{"formula": "orthorhombic Mg₂(BO₃)F", "sg": "No. 62", "case": "O vacancy, on the 4c site with fractional coordinates (0.03, 0.25, 0.86)", "xc": "r²SCAN with HSE06 band edges", "remark": "further charges may be stable", "zero-phonon line energy E_ZPL for capture of a hole by the defect with charge 0 [eV]": 3.40, "dFC (hole capture, initial charge state 0) [eV]": 1.74, "mean phonon energy Eph for capture of a hole by the 0 charge state [meV]": 89, "Huang–Rhys factor (lower bound) for hole capture in the 0 charge state": 19.4, "classical barrier for nonradiative hole capture in charge state 0 [eV]": 0.40, "emission peak energy for radiative hole capture in charge state 0 [eV]": 1.67}
{"formula": "barytocalcite Ba₀.₅Ca₀.₅CO₃", "case": "K atom occupying a Ba lattice site", "xc": "r²SCAN with HSE06 band edges", "remark": "further charges may be stable", "ZPL position for electron capture by a center of charge 0 [eV]": 5.25, "structural relaxation energy after a defect of charge 0 captures an electron [eV]": 1.20, "average phonon energy for electron capture in charge state 0 [meV]": 84, "classical electron capture barrier for charge state 0 [eV]": 3.41, "photoluminescence peak energy for radiative recombination of a conduction-band electron with the defect in charge state 0 [eV]": 4.05, "emission bandwidth at room temperature for electron capture by a center of charge 0 [eV]": 0.78}
{"formula": "double perovskite Ba₂YSbO₆", "case": "antisite Y on the Sb sublattice", "xc": "r²SCAN with HSE06 band edges", "ZPL position for electron capture by a center of charge -1 [eV]": 4.56, "structural relaxation energy after a defect of charge -1 captures an electron [eV]": 1.18, "average phonon energy for electron capture in charge state -1 [meV]": 47, "lower bound to the Huang-Rhys S factor for electron capture at a centre in charge state -1": 24.8, "classical electron capture barrier for charge state -1 [eV]": 2.42, "photoluminescence peak energy for radiative recombination of a conduction-band electron with the defect in charge state -1 [eV]": 3.38}
{"formula": "orthorhombic Ba₃Ti₂O₇", "sg": "No. 42", "case": "Ba vacancy, on the 8c site with fractional coordinates (0, 0.18, 0.0)", "xc": "r²SCAN with HSE06 band edges", "remark": "further charges may be stable", "ZPL position for electron capture by a center of charge -1 [eV]": 3.13, "structural relaxation energy after a defect of charge -1 captures an electron [eV]": 1.15, "average phonon energy for electron capture in charge state -1 [meV]": 54, "lower bound to the Huang-Rhys S factor for electron capture at a centre in charge state -1": 21.4, "classical electron capture barrier for charge state -1 [eV]": 0.85, "photoluminescence peak energy for radiative recombination of a conduction-band electron with the defect in charge state -1 [eV]": 1.98}
{"formula": "tetragonal ordered Cd₀.₅Zn₀.₅Se", "sg": "No. 122", "case": "Se vacancy", "xc": "r²SCAN+rVV10 with HSE06 band edges", "remark": "further charges may be stable", "zero-phonon line energy E_ZPL for capture of a hole by the defect with charge +1 [eV]": 1.26, "dFC (hole capture, initial charge state +1) [eV]": 1.26, "mean phonon energy Eph for capture of a hole by the +1 charge state [meV]": 8, "Huang–Rhys factor (lower bound) for hole capture in the +1 charge state": 155.9, "classical barrier for nonradiative hole capture in charge state +1 [eV]": 0.00}
{"formula": "Li2MgBr4", "sg": "Cmmm", "case": "Zn on Li's site", "xc": "r²SCAN with HSE06 band edges", "zero-phonon line energy E_ZPL for capture of a hole by the defect with charge 0 [eV]": 3.97, "mean phonon energy Eph for capture of a hole by the 0 charge state [meV]": 19, "emission peak energy for radiative hole capture in charge state 0 [eV]": 2.81}
{"formula": "monoclinic CaZn₃O₄", "sg": "No. 8", "case": "Ni atom occupying a Zn lattice site, position 2a, x/a = 0.24, y/b = 0, z/c = 0.89", "xc": "r²SCAN with HSE06 band edges", "remark": "further charges may be stable", "zero-phonon line energy E_ZPL for capture of a hole by the defect with charge 0 [eV]": 1.60, "dFC (hole capture, initial charge state 0) [eV]": 0.69, "mean phonon energy Eph for capture of a hole by the 0 charge state [meV]": 54, "Huang–Rhys factor (lower bound) for hole capture in the 0 charge state": 12.8, "emission peak energy for radiative hole capture in charge state 0 [eV]": 0.91}
{"formula": "BaZn2(PO4)2", "sg": "P21/c", "case": "Mn on Zn's site, site 4e at 0.43 0.07 0.71", "xc": "r²SCAN with HSE06 band edges", "ZPL position for electron capture by a center of charge +1 [eV]": 3.83, "structural relaxation energy after a defect of charge +1 captures an electron [eV]": 1.80, "average phonon energy for electron capture in charge state +1 [meV]": 72, "classical electron capture barrier for charge state +1 [eV]": 0.57, "photoluminescence peak energy for radiative recombination of a conduction-band electron with the defect in charge state +1 [eV]": 2.03, "emission bandwidth at room temperature for electron capture by a center of charge +1 [eV]": 0.90}
{"formula": "tetragonal MgGa₂SnAs₄", "sg": "No. 121", "case": "Sn vacancy", "xc": "r²SCAN+rVV10 with HSE06 band edges", "remark": "further charges may be stable", "zero-phonon line energy E_ZPL for capture of a hole by the defect with charge +1 [eV]": 0.64, "dFC (hole capture, initial charge state +1) [eV]": 0.67, "mean phonon energy Eph for capture of a hole by the +1 charge state [meV]": 14, "Huang–Rhys factor (lower bound) for hole capture in the +1 charge state": 46.6, "classical barrier for nonradiative hole capture in charge state +1 [eV]": 0.00}
{"formula": "monoclinic Ba₂LaTaO₆", "sg": "No. 14", "case": "antisite La on the Ta sublattice", "xc": "r²SCAN with HSE06 band edges", "remark": "further charges may be stable", "ZPL position for electron capture by a center of charge -1 [eV]": 3.73, "structural relaxation energy after a defect of charge -1 captures an electron [eV]": 0.53, "average phonon energy for electron capture in charge state -1 [meV]": 63, "lower bound to the Huang-Rhys S factor for electron capture at a centre in charge state -1": 8.5, "classical electron capture barrier for charge state -1 [eV]": 4.82, "photoluminescence peak energy for radiative recombination of a conduction-band electron with the defect in charge state -1 [eV]": 3.20}
{"formula": "stibioclaudetite (SbAsO₃)", "case": "Se atom occupying an As lattice site", "xc": "r²SCAN+rVV10 with HSE06 band edges", "ZPL position for electron capture by a center of charge 0 [eV]": 2.34, "structural relaxation energy after a defect of charge 0 captures an electron [eV]": 1.33, "average phonon energy for electron capture in charge state 0 [meV]": 49, "lower bound to the Huang-Rhys S factor for electron capture at a centre in charge state 0": 27.4, "classical electron capture barrier for charge state 0 [eV]": 0.19, "photoluminescence peak energy for radiative recombination of a conduction-band electron with the defect in charge state 0 [eV]": 1.01}
{"formula": "LiNbO3-type MgTiO3", "sg": "R3c", "case": "interstitial Mg", "xc": "r²SCAN with HSE06 band edges", "remark": "further charges may be stable", "zero-phonon line energy E_ZPL for capture of a hole by the defect with charge +1 [eV]": 4.02, "dFC (hole capture, initial charge state +1) [eV]": 0.84, "mean phonon energy Eph for capture of a hole by the +1 charge state [meV]": 88, "Huang–Rhys factor (lower bound) for hole capture in the +1 charge state": 9.6, "classical barrier for nonradiative hole capture in charge state +1 [eV]": 2.99, "emission peak energy for radiative hole capture in charge state +1 [eV]": 3.17}
{"formula": "K3OI", "sg": "Pm-3m", "case": "Tm on K's site", "xc": "r²SCAN+rVV10 with HSE06 band edges", "remark": "further charges may be stable", "zero-phonon line energy E_ZPL for capture of a hole by the defect with charge +1 [eV]": 1.55, "dFC (hole capture, initial charge state +1) [eV]": 1.11, "mean phonon energy Eph for capture of a hole by the +1 charge state [meV]": 18, "Huang–Rhys factor (lower bound) for hole capture in the +1 charge state": 60.4, "classical barrier for nonradiative hole capture in charge state +1 [eV]": 0.04}
{"formula": "monoclinic Al₂Ge₂O₇", "sg": "No. 15", "case": "antisite Al on the Ge sublattice", "xc": "r²SCAN with HSE06 band edges", "ZPL position for electron capture by a center of charge 0 [eV]": 4.00}
{"formula": "orthorhombic ordered Cd₀.₇₅Zn₀.₂₅O", "sg": "No. 31", "case": "Cd vacancy, position 2a, x/a = 0, y/b = 0.16, z/c = 0", "xc": "r²SCAN with HSE06 band edges", "remark": "further charges may be stable", "zero-phonon line energy E_ZPL for capture of a hole by the defect with charge +1 [eV]": 0.80, "dFC (hole capture, initial charge state +1) [eV]": 1.03}
{"formula": "InAlP2", "sg": "P-4m2", "case": "In vacancy", "xc": "r²SCAN with HSE06 band edges", "ZPL position for electron capture by a center of charge -1 [eV]": 1.24, "structural relaxation energy after a defect of charge -1 captures an electron [eV]": 0.27, "average phonon energy for electron capture in charge state -1 [meV]": 29, "lower bound to the Huang-Rhys S factor for electron capture at a centre in charge state -1": 9.3, "classical electron capture barrier for charge state -1 [eV]": 0.87, "photoluminescence peak energy for radiative recombination of a conduction-band electron with the defect in charge state -1 [eV]": 0.97}
{"formula": "orthorhombic Ba₂CaPd₃O₆", "sg": "No. 69", "case": "Co atom occupying a Pd lattice site, 8g (0.33, 0, 0)", "xc": "r²SCAN with HSE06 band edges", "remark": "further charges may be stable", "ZPL position for electron capture by a center of charge +1 [eV]": 1.66, "structural relaxation energy after a defect of charge +1 captures an electron [eV]": 0.90, "average phonon energy for electron capture in charge state +1 [meV]": 40, "lower bound to the Huang-Rhys S factor for electron capture at a centre in charge state +1": 22.5, "photoluminescence peak energy for radiative recombination of a conduction-band electron with the defect in charge state +1 [eV]": 0.76}
{"formula": "monoclinic Bi₃SbSe₆", "sg": "No. 11", "case": "Bi vacancy, Wyck. 2e, frac. coords [0.42, 0.25, 0.85]", "xc": "r²SCAN+rVV10 with HSE06 band edges", "ZPL position for electron capture by a center of charge +3 [eV]": 0.72, "classical electron capture barrier for charge state +3 [eV]": 0.01}
{"formula": "triclinic ordered CaZr₀.₅Ti₀.₅SiO₅", "sg": "No. 2", "case": "Al atom occupying a Zr lattice site", "xc": "r²SCAN with HSE06 band edges", "ZPL position for electron capture by a center of charge 0 [eV]": 3.64, "structural relaxation energy after a defect of charge 0 captures an electron [eV]": 1.65, "average phonon energy for electron capture in charge state 0 [meV]": 69, "lower bound to the Huang-Rhys S factor for electron capture at a centre in charge state 0": 23.8, "classical electron capture barrier for charge state 0 [eV]": 0.60, "photoluminescence peak energy for radiative recombination of a conduction-band electron with the defect in charge state 0 [eV]": 1.99}
{"formula": "rhombohedral BaMg₃(CO₃)₄", "sg": "No. 155", "case": "La atom occupying a Ba lattice site", "xc": "r²SCAN with HSE06 band edges", "remark": "further charges may be stable", "zero-phonon line energy E_ZPL for capture of a hole by the defect with charge -1 [eV]": 4.98, "dFC (hole capture, initial charge state -1) [eV]": 1.73, "mean phonon energy Eph for capture of a hole by the -1 charge state [meV]": 103, "Huang–Rhys factor (lower bound) for hole capture in the -1 charge state": 16.8, "emission peak energy for radiative hole capture in charge state -1 [eV]": 3.25}
{"formula": "monoclinic LiGaW₂O₈", "sg": "No. 13", "case": "N atom occupying an O lattice site, 4g (0.39, 0.12, 0.91)", "xc": "r²SCAN with HSE06 band edges", "remark": "further charges may be stable", "ZPL position for electron capture by a center of charge 0 [eV]": 2.67, "structural relaxation energy after a defect of charge 0 captures an electron [eV]": 1.20, "average phonon energy for electron capture in charge state 0 [meV]": 59, "lower bound to the Huang-Rhys S factor for electron capture at a centre in charge state 0": 20.4, "classical electron capture barrier for charge state 0 [eV]": 0.45, "photoluminescence peak energy for radiative recombination of a conduction-band electron with the defect in charge state 0 [eV]": 1.47}
{"formula": "tetragonal ordered SrSe₀.₇₅S₀.₂₅", "sg": "No. 123", "case": "S vacancy", "xc": "r²SCAN+rVV10 with HSE06 band edges", "remark": "further charges may be stable", "ZPL position for electron capture by a center of charge +2 [eV]": 1.75, "average phonon energy for electron capture in charge state +2 [meV]": 17}
{"formula": "Ca2Ge3O8", "sg": "C2/m", "case": "N on O's site, site 4i at 0.1 0 0.4", "xc": "r²SCAN with HSE06 band edges", "remark": "further charges may be stable", "ZPL position for electron capture by a center of charge 0 [eV]": 2.98, "structural relaxation energy after a defect of charge 0 captures an electron [eV]": 1.20, "average phonon energy for electron capture in charge state 0 [meV]": 68, "lower bound to the Huang-Rhys S factor for electron capture at a centre in charge state 0": 17.7, "classical electron capture barrier for charge state 0 [eV]": 0.66, "photoluminescence peak energy for radiative recombination of a conduction-band electron with the defect in charge state 0 [eV]": 1.78}
{"formula": "monoclinic La₂O₂(O₂)", "sg": "No. 12", "case": "N atom occupying an O lattice site, site multiplicity 4, Wyckoff letter i, coordinates 0.43, 0, 0.57", "xc": "r²SCAN with HSE06 band edges", "zero-phonon line energy E_ZPL for capture of a hole by the defect with charge -1 [eV]": 2.77, "dFC (hole capture, initial charge state -1) [eV]": 1.09, "mean phonon energy Eph for capture of a hole by the -1 charge state [meV]": 69, "Huang–Rhys factor (lower bound) for hole capture in the -1 charge state": 15.8, "classical barrier for nonradiative hole capture in charge state -1 [eV]": 0.65, "emission peak energy for radiative hole capture in charge state -1 [eV]": 1.68}